Simulation summary

magnesium copper germanide (MgCuGe) (Pnma)
functional: r2SCAN meta-GGA
total spin moment: 0.00 μB/formula unit

lithium vanadium sulfide (LiV4S8) (C2/m)
functional: r2SCAN meta-GGA
total magnetic moment: 5.00 μB per formula unit

Co4Pt (I4/m)
functional: r2SCAN meta-GGA
net magnetisation per formula unit: 8.07 Bohr magnetons

Ni9ZnIn2 (P4/mmm)
functional: r2SCAN meta-GGA
remark: another spin order may be lower
total magnetic moment: 3.27 μB/formula unit

luzonite Cu3AsS4
functional: r²SCANh
total magnetic moment: 0.00 μB/formula unit

intermetallic Hf3CrNi12 (P4/mmm)
functional: r2SCAN meta-GGA
net magnetic moment: 2.60 μB per formula unit

RhPtBe2 (P4/mmm)
functional: r2SCAN meta-GGA
total spin moment per formula unit: 0.00 μB

thallium aluminum telluride (TlAlTe2) (I-42d)
functional: HSE06+D3
total spin moment per formula unit: 0.00 μB

barium calcium telluride (BaCa2Te3) (I4/mmm)
functional: r²SCAN+rVV10
total spin moment: 0.00 μB per formula unit

weissbergite (thallium antimony disulfide) (P-1)
functional: DFT (PBE)
total spin moment per formula unit: 0.00 μB

titanium copper phosphide (TiCuP) (Pnma)
functional: r2SCAN meta-GGA
total magnetic moment: 0.00 μB per formula unit

strontium nickel chromium oxide (SrNiCr2O8) (R-3)
functional: r²SCAN+U
total magnetic moment per formula unit: 2.00 μB